amorphous Hf83Al17 oxynitride with 5% N / r2SCAN+rVV10 (remark: a learned potential made the glass) / harmonic lattice specific heat C_V at 500 K 0.347 J/(g K) / harmonic lattice specific heat C_V at 600 K 0.359 J/(g K)
KXe34Cl (P-6m2) / rev-vdW-DF2 / volume 56.6 Å³ per atom
RbCaCdCl5 (C2/c) / r2SCAN+rVV10 / effective hole mass 8° away from the [101] direction 3.1 m_e / hole effective mass along the b axis 15 m_e / effective hole mass 13° away from the [10−1] direction 18 m_e
Sr2RhIr3As4 (P-4m2) / r²SCAN / plasma energy ħω_p 3.56 eV / rms Fermi velocity ⟨v_F²⟩^(1/2) 4.67 ×10⁵ m/s / λ × ρ_0 19.5 ×10⁻¹⁶ Ω m² / minimum plasma frequency 1.40 eV / Drude plasma energy (maximum over directions) 4.24 eV / best-axis ρλ 13.7 ×10⁻¹⁶ Ω m²
Be2Ge2As3P (C2), Sb atom occupying a Ge lattice site (SbGe) / r2SCAN with HSE06 band edges / ZPL (h⁺ capture at q = 0) 1.14 eV / d_FC (hole capture, initial charge state 0) 0.17 eV / mean phonon energy ħω for hole capture at q = 0 31 meV / lower-bound estimate of the Huang–Rhys parameter S for hole trapping in charge state 0 5.5 / classical barrier for nonradiative hole capture in charge state 0 1.39 eV / PL peak position for radiative hole capture by the 0 charge state 0.97 eV
CuCo2O4 (R3m) / r2SCAN+U / magnetic moment per atom 0.00 Bohr magnetons per atom
Ni6ZnSn (P-6m2), Co substituting for Ni (site 2 of 2), 1 in 18 / GGA-PBEsol (remark: doubtful) / net spin magnetisation per cell 4.279 μB
Nb14MoIr (P4/mmm) / r²SCAN / shear modulus 54.3 GPa / tensile modulus 149 GPa / Poisson ratio 0.37 / crystal density 9.43 g/cm³ / hydrostatic bulk modulus 193 GPa / universal elastic anisotropy index 0.64
ScAgIn (P-6m2) / r²SCAN / wavelength of the dip in reflectivity 430 nm / reflectance R(λ_dip) 39 %
AuCOCl (Cmcm) / r2SCAN+rVV10 / mean net atomic charge of Au from Bader analysis 0.39 e / mean net atomic charge of C from Bader analysis 1.22 e / mean net atomic charge of O from Bader analysis -1.13 e / mean net atomic charge of Cl from Bader analysis -0.48 e
Cu2InIrO6 (C2/c) / r2SCAN+U / largest sphere-integrated spin magnetic moment 0.44 μB / energy by which the best altermagnetic configuration is favored over the best non-altermagnetic one -17 meV per magnetic atom
MgRuO4 (P2/c), at 600 K / r²SCAN / phonon thermal conductivity in the a direction inside one 100 nm grain 2.7 W/m-K / grain-interior phonon thermal conductivity parallel to b at 100 nm grain size 2.3 W/m-K / lattice thermal conductivity along the c axis within a single 100 nm grain 5.4 W/m-K